Task: estimate the r2SCAN+SOC result for CoRh4Ir5 in P4/mmm, #123.
Answer: Co orbital magnetic moment (spin quantization axis along c) 0.072 μ_B and Co orbital moment for magnetization along [110] 0.096 μ_B

Q: What does r2SCAN meta-GGA give for the (0 0 1) surface of NiSnTe in Pmn21, #31 (half a layer of Ni termination above Te)?
A: The vacuum work function is 4.79 eV.

Q: What does PET-OMAD-S (machine-learned potential) give for Cu4TiTe4 in I-42m, #121?
A: The lowest optical-branch frequency at the BZ center (negative for an imaginary mode) is 55.31 cm-1.

Task: estimate the r2SCAN meta-GGA result for La2CuIn2 in C2/m, #12.
Answer: V_zz(Cu) 2.67 ×10²¹ V/m², asymmetry parameter η of the Cu EFG tensor 0.28, magnitude of the Cu quadrupole coupling constant 14.2 MHz and highest nuclear quadrupole resonance frequency of copper 7.20 MHz

Task: estimate the r2SCAN meta-GGA result for CaNi4AsP2 in P4/mmm, #123.
Answer: optical reflectivity R at 450 nm 39 %, optical reflectivity R at 550 nm 39 %, optical reflectivity R at 633 nm 41 % and optical reflectivity R at 650 nm 43 %

Q: What does r2SCAN meta-GGA give for SrRuSn2 in P21/m, #11?
A: The optical reflectivity R at 450 nm is 41 %, the optical reflectivity R at 550 nm is 49 %, the optical reflectivity R at 633 nm is 48 % and the optical reflectivity R at 650 nm is 49 %.

Q: What does r2SCAN+rVV10 give for SnPb7Se4Te4 in Pm, #6 ((010) biaxial strain, ε = -2.4%)?
A: The a-axis lattice constant is 8.708 Å, the lattice parameter b is 4.533 Å, the unit-cell edge length c is 13.05 Å, the density is 8.175 g/cm3, the average nearest-neighbour interatomic distance is 3.052 Å and the shortest Sn–X distance (X in the first shell) is 2.987 Å.

Task: estimate the GLLB-SC result for InAl3As4 in Pm (on the lattice of InAl3P4) (remark: doubtful).
Answer: electron effective mass m* 0.30 m_0

Task: estimate the PET-OMat-S (machine-learned potential) result for B20 CoSi in P213.
Answer: lowest optical-branch frequency at the BZ center (negative for an imaginary mode) 180.3 cm-1

Q: What does HSE06 hybrid DFT give for Sc6SnSe3S2 in C2/m, #12?
A: The calculated band gap is 0.00 eV.

Q: What does r2SCAN+rVV10 give for Zr(0001) on LaOBr(001) (matlockite structure) (remark: this method failed a lab check: a work of adhesion's change between two substrates)?
A: The ideal work of separation (W_sep) is 0.77 J m-2, the adhesion energy W_ad (capped at twice the metal's surface energy) is 0.77 J m-2 and the contact angle θ is 127 deg.

Task: estimate the r2SCAN meta-GGA result for Sr2Pd3P3 in Immm, #71.
Answer: ρ (I ∥ a) at 300 K 33 μΩ·cm, b-axis resistivity at 300 K 43 μΩ·cm and c-axis resistivity at 300 K 98 μΩ·cm

Q: What does r2SCAN meta-GGA give for Ra2AmNbO6 in Fm-3m?
A: The hull distance is 0.0 meV atom⁻¹, the cohesive energy per atom is 5.99 eV per atom, the density is 9.03 g/cm3 and the formation energy per atom including spin-orbit coupling is -3.144 eV per atom.

Q: What does r2SCAN meta-GGA give for Ir2MoGa in P4/mmm?
A: The CIELAB lightness L* is 83, the CIE 1976 a* coordinate is -2, the yellowness (b*) is 7 and the C* value in CIELAB color space is 7.

Task: estimate the r2SCAN meta-GGA result for MoAl6 in Cmcm.
Answer: real part of the dielectric constant at a wavelength of 633 nm 16 and ε″(633 nm) 27

Q: What does r2SCAN meta-GGA give for NaBi3O2(AsO4)2 in P1, #1?
A: The V_zz(Na) is -0.63 ×10²¹ V/m², the asymmetry parameter η of the Na EFG tensor is 0.38, the magnitude of the Na quadrupole coupling constant is 1.58 MHz and the highest nuclear quadrupole resonance frequency of sodium is 0.810 MHz.